Computed values

According to DFT-r2SCAN, α-B2O3 (P3121, trigonal) has an ordinary refractive index of 1.646 and a refractive index n_c (E ∥ c) of 1.628. Measurements on it find a refractive index of 1.653 (B2O3-I (trigonal), single crystal, at 589 nm, in the basal plane, immersion) and a refractive index of 1.632 (B2O3-I (trigonal), single crystal, at 589 nm, along c, immersion). According to DFT-r2SCAN, Al4CaO7 (Pmn21, orthorhombic) has a refractive index for light polarized along the a axis of 1.616, a refractive index n_b (E ∥ b) of 1.630 and a refractive index n_c (E ∥ c) of 1.609. In experiments on Al4CaO7 (C2/c), the refractive index is 1.64 (single crystal, approximate, 0.4% Nd). At the DFT-r2SCAN level, GeS2 (I-42d, tetragonal) shows an ordinary refractive index of 2.290 and a refractive index n_c (E ∥ c) of 2.336. In experiments on GeS2 (amorphous), the refractive index is 2.1635 (at 532 nm).